Interstitial Ga in Sr5Ga6O14 [P21/c] (in the growth that favours it most) was studied in r²SCAN with HSE06 band edges (remark: further charges may be stable), where its charge-state +3 formation energy (EF at the VB maximum) equals -5.40 eV and its charge-state +2 formation energy (EF at the VB maximum) equals -2.33 eV.
Within r²SCAN+rVV10, a (100)-oriented surface of Ti3NbO8 [P2/m, monoclinic] is found to have a surface energy per unit area of 1.12 J/m².
Within r²SCAN+rVV10, I41/amd YSi2(101) on P63mc ZnO(11-20) (remark: this method failed a lab check: work of separation) is found to have a separation work of 1.84 J/m².
Within DFT-r2SCAN, non-crystalline Co–Fe–Al–Nb (50 at.% Co, 21 at.% Fe, 17 at.% Al and 12 at.% Nb) (remark: a learned potential made the glass; some cells are partly ordered) is found to have a harmonic vibrational heat capacity per unit mass at 500 K of 0.424 J/g·K and a harmonic vibrational heat capacity per unit mass at 600 K of 0.428 J/g·K.
Within spin-polarised G₀W₀@HSE06 (with r²SCAN+U's spin-orbit coupling added), AgVAs2S6 [P1] is found to have an energy separation between spin-up and spin-down conduction band minima from one-shot GW on HSE06 with spin-orbit interaction of 0.54 eV, a fundamental gap from one-shot GW on top of HSE06 including spin–orbit effects of 1.98 eV and an offset of the lowest unoccupied d level above the conduction band edge from HSE06-based G₀W₀ including spin-orbit coupling of 0.00 eV.
Within DFT-r2SCAN, Zn2Ga4Al [R-3m, rhombohedral] is found to have an imaginary part of the interband dielectric function at 0.5 eV of 231, an imaginary part of the interband dielectric function at 0.75 eV of 144, an imaginary part of the interband dielectric function at 1 eV of 79, an imaginary part of the interband dielectric function at 1.25 eV of 49, an imaginary part of the interband dielectric function at 1.5 eV of 32 and an imaginary part of the interband dielectric function at 2 eV of 15.
Within r²SCAN+DMFT at 600 K with a fixed double counting, Hf3V6MnAl2 [P3m1, trigonal] (double counting: fixed, bands: r2scan, kelvin: 600) is found to have a magnetic-ion share of the DMFT DOS at the gap edge where that share is smaller (0 if gapless or if a wide band sets the gap) of 0.00 %.
HgZn2S2Se [Imm2, orthorhombic] was studied in LDA (VWN), where its computed band gap Eg equals 0.35 eV.
La4Cu2N [I4/mmm, tetragonal] was studied in DFT-r2SCAN, where its imaginary part of the interband dielectric function at 0.5 eV equals 42, its imaginary part of the interband dielectric function at 0.75 eV equals 24, its imaginary part of the interband dielectric function at 1 eV equals 23, its imaginary part of the interband dielectric function at 1.25 eV equals 16, its imaginary part of the interband dielectric function at 1.5 eV equals 14 and its imaginary part of the interband dielectric function at 2 eV equals 16.
Within r²SCAN, from the elastic constants, Al2AsP [P-4m2] is found to have a polycrystalline longitudinal sound velocity of 6.94 km s⁻¹, a vt (polycrystal) of 3.97 km s⁻¹ and a Debye temperature (TD) derived from the elastic tensor of 467 K.
Au4GaSn5 [Immm, orthorhombic] was studied in DFT-r2SCAN, where its compression modulus equals 67 GPa.
C5H5AlBr3N [P21/c, monoclinic] was studied in r²SCAN+rVV10, where its computed band gap Eg equals 3.83 eV.
CsNbBr6 [R-3m, rhombohedral] (at the lattice parameters of CsNbCl6) was studied in DFT-PBEsol, where its lowest zone-center optical phonon frequency (negative if imaginary) equals -36.65 cm⁻¹.
Ru2SiB2 [I4/mmm, tetragonal] was studied in DFT-r2SCAN, where its compression modulus equals 301 GPa.
Y3ZnSi3 [Imm2, orthorhombic] was studied in DFT-r2SCAN, where its 4d orbital population per Y atom (occupied states) equals 2.2, its Y 4d-band center vs. EF (occupied states) equals -2.05 eV, its 3d orbital population per Zn atom (occupied states) equals 9.9, its Zn 3d-band center vs. EF (occupied states) equals -7.72 eV, its 3p orbital population per Si atom (occupied states) equals 3.2 and its Si 3p-band center vs. EF (occupied states) equals -3.01 eV.
Within r²SCAN with HSE06 band edges, the point defect In_{N} in In2(CN2)3 [R-3c, rhombohedral] (in equilibrium with the competing phases the host would decompose into) is found to have a charge-state +4 formation energy (EF at the VB maximum) of -3.65 eV, a charge-state +3 formation energy (EF at the VB maximum) of -2.22 eV, a charge-state +2 formation energy (EF at the VB maximum) of -1.23 eV, a charge-state 0 formation energy (EF at the VB maximum) of 3.76 eV and a charge-state -2 formation energy (EF at the VB maximum) of 10.57 eV.